## MgZnSn2 [P4/mmm]
DFT-r2SCAN results
convex hull distance ΔE_hull: 199 meV per atom
cohesive energy: 2.34 eV/atom
total DOS at the Fermi energy: 0.38 per eV per atom
γ_bare: 3.60 mJ/(mol K²)
density ρ: 6.12 g/cm3
spin-orbit-corrected formation energy per atom: 0.091 eV/atom

## Zn3Fe8GaO16 [Pm]
r2SCAN+U results
isochoric molar heat capacity at 50 K: 59 J/(mol K)
isochoric molar heat capacity at 100 K: 199 J/(mol K)
isochoric molar heat capacity at 200 K: 426 J/(mol K)
isochoric molar heat capacity at 298 K: 543 J/(mol K)
isochoric molar heat capacity at 600 K: 652 J/(mol K)
isochoric molar heat capacity at 1000 K: 680 J/(mol K)

## MgTi3C [Pm-3m], in the MgZr3C lattice
PBEsol+DMFT results
Sommerfeld coefficient: 12.920 mJ/(mol K²)

## La4PS3 [I4/mmm]
r2SCAN+rVV10 results
convex hull distance ΔE_hull: 1 meV per atom
cohesive energy: 6.05 eV/atom
total DOS at the Fermi energy: 0.46 per eV per atom
γ_bare: 8.64 mJ/(mol K²)
density ρ: 5.49 g/cm3